Computed values

| compound | space group | method | theoretical density [g/cc] | energy of cohesion [eV per atom] | electronic DOS g(EF) [per eV per atom] |
|---|---|---|---|---|---|
| Ti2Mn3Si | P6_3/mmc | r2SCAN meta-GGA | 5.92 | 4.33 | 0.60 |